## AgSn2Se3S [R-3m]
r2SCAN+rVV10 results
hull distance: 55 meV/atom
crystal binding energy relative to isolated atoms: 3.40 eV per atom
total density of states (TDOS) at EF: 0.43 per eV per atom
bare linear specific-heat coefficient γb: 7.14 mJ/(mol K²)
mass density: 5.76 g cm⁻³
formation energy with SOC: -0.350 eV per atom

## Er₂Rh₃Ge₅ [#15]
r2SCAN results
hull distance: 9 meV/atom
total density of states (TDOS) at EF: 0.44 per eV per atom
bare linear specific-heat coefficient γb: 10.3 mJ/(mol K²)
mass density: 9.58 g cm⁻³

## Y2Ni3AlGe4 [P-4m2]
r2SCAN results
hull distance: 37 meV/atom
crystal binding energy relative to isolated atoms: 4.83 eV per atom
total density of states (TDOS) at EF: 0.34 per eV per atom
bare linear specific-heat coefficient γb: 8.0 mJ/(mol K²)
mass density: 6.83 g cm⁻³

## TiCu₂ [#191]
PBEsol+DMFT results
Sommerfeld constant: 5.406 mJ/(mol K²)

## Li₂CaYF₈ [#82]
r2SCAN results
hull distance: 79 meV/atom
crystal binding energy relative to isolated atoms: 4.91 eV per atom
total density of states (TDOS) at EF: 0.86 per eV per atom
bare linear specific-heat coefficient γb: 24.2 mJ/(mol K²)
mass density: 3.36 g cm⁻³

## Ba₃MnNb₂O₉ [#164]
r2SCAN+U results
constant-volume heat capacity (Cv, 50 K): 68 J/(mol K)
constant-volume heat capacity (Cv, 100 K): 160 J/(mol K)
constant-volume heat capacity (Cv, 200 K): 262 J/(mol K)
constant-volume heat capacity (Cv, 298 K): 309 J/(mol K)
constant-volume heat capacity (Cv, 600 K): 354 J/(mol K)
constant-volume heat capacity (Cv, 1000 K): 366 J/(mol K)

## Al₂SeO₆ [#58]
r2SCAN results
constant-volume heat capacity (Cv, 50 K): 5.4 J/(mol K)
constant-volume heat capacity (Cv, 100 K): 30.6 J/(mol K)
constant-volume heat capacity (Cv, 200 K): 96.3 J/(mol K)
constant-volume heat capacity (Cv, 298 K): 143.1 J/(mol K)
constant-volume heat capacity (Cv, 600 K): 198.0 J/(mol K)
constant-volume heat capacity (Cv, 1000 K): 214.2 J/(mol K)

## Mo₂Cr₃C₂ [#12]
r2SCAN results
hull distance: 139 meV/atom
crystal binding energy relative to isolated atoms: 5.23 eV per atom
total density of states (TDOS) at EF: 0.60 per eV per atom
bare linear specific-heat coefficient γb: 9.94 mJ/(mol K²)
mass density: 8.41 g cm⁻³

## CaNb₂Pt₂ [#139]
PBEsol+DMFT results
Sommerfeld constant: 11.820 mJ/(mol K²)

## TaV₃CN₃ [#99]
PBEsol+DMFT results
Sommerfeld constant: 30.528 mJ/(mol K²)

## HfV₂Ru₅B₂ [#127]
r2SCAN results
hull distance: 205 meV/atom
crystal binding energy relative to isolated atoms: 6.33 eV per atom
total density of states (TDOS) at EF: 0.25 per eV per atom
bare linear specific-heat coefficient γb: 6.0 mJ/(mol K²)
mass density: 10.41 g cm⁻³
formation energy with SOC: -0.377 eV per atom

## VCrN [#157], 1 + 1 superlattice
PBEsol+DMFT results
Sommerfeld constant: 9.228 mJ/(mol K²)

## NaTiSe2 [C2/c]
PBEsol+DMFT results
Sommerfeld constant: 24.412 mJ/(mol K²)

## Cs₂Na(CO₃)₂ [#166]
r2SCAN results
hull distance: 30 meV/atom
crystal binding energy relative to isolated atoms: 4.87 eV per atom
total density of states (TDOS) at EF: 0.74 per eV per atom
bare linear specific-heat coefficient γb: 19.1 mJ/(mol K²)
mass density: 3.76 g cm⁻³

## HfNbP [#189]
PBEsol+DMFT results
Sommerfeld constant: 8.442 mJ/(mol K²)

## Tl(IO₃)₃ [#148]
r2SCAN+rVV10 results
constant-volume heat capacity (Cv, 50 K): 70 J/(mol K)
constant-volume heat capacity (Cv, 100 K): 135 J/(mol K)
constant-volume heat capacity (Cv, 200 K): 211 J/(mol K)
constant-volume heat capacity (Cv, 298 K): 252 J/(mol K)
constant-volume heat capacity (Cv, 600 K): 300 J/(mol K)
constant-volume heat capacity (Cv, 1000 K): 315 J/(mol K)

## glassy Zr–Si–B (74 at.% Zr, 9 at.% Si and 17 at.% B)
r2SCAN results
remark: a learned potential made the glass
S_vib at T = 300 K: 3.81 k_B per atom
zero-point vibrational energy: 38.5 meV/atom

## SrW₅Si₃ [#51]
PET-MAD, harmonic, on a structure that the potential relaxed and DFT didn't results
upper-to-lower edge frequency ratio of the lowest phonon band gap (machine-learning potential, 1 if no gap): 1
ZPE (MLIP): 34.7 meV/atom
MLIP vibrational entropy S_vib at 298 K: 279.0 J/(mol K)

## Fe₁₄GaAl [#65]
r2SCAN results
hull distance: 23 meV/atom
crystal binding energy relative to isolated atoms: 4.55 eV per atom
total density of states (TDOS) at EF: 0.54 per eV per atom
bare linear specific-heat coefficient γb: 20.5 mJ/(mol K²)
mass density: 7.64 g cm⁻³

## FrZr₂S₄ [#10]
r2SCAN+rVV10 results
hull distance: 0.0 meV/atom
total density of states (TDOS) at EF: 0.37 per eV per atom
bare linear specific-heat coefficient γb: 6.16 mJ/(mol K²)
mass density: 4.45 g cm⁻³
formation energy with SOC: -1.828 eV per atom

## SmPtGe2 [Immm]
r2SCAN results
remark: 4f levels left out
hull distance: 0.0 meV/atom
total density of states (TDOS) at EF: 0.28 per eV per atom
bare linear specific-heat coefficient γb: 2.64 mJ/(mol K²)
mass density: 10.3 g cm⁻³
formation energy with SOC: -0.953 eV per atom

## CaLa2GeO6 [R-3]
r2SCAN+rVV10, harmonic, at constant volume results
r²SCAN-calculated harmonic lattice heat capacity Cv at 298 K: 198 J/(mol K)

## Ni2MnSnO6 [R3]
r2SCAN+U results
constant-volume heat capacity (Cv, 50 K): 15 J/(mol K)
constant-volume heat capacity (Cv, 100 K): 60 J/(mol K)
constant-volume heat capacity (Cv, 200 K): 142 J/(mol K)
constant-volume heat capacity (Cv, 298 K): 187 J/(mol K)
constant-volume heat capacity (Cv, 600 K): 230 J/(mol K)
constant-volume heat capacity (Cv, 1000 K): 242 J/(mol K)

## La₇Y₂ [#189]
r2SCAN results
hull distance: 36 meV/atom
crystal binding energy relative to isolated atoms: 3.94 eV per atom
total density of states (TDOS) at EF: 1.28 per eV per atom
bare linear specific-heat coefficient γb: 27.09 mJ/(mol K²)
mass density: 5.72 g cm⁻³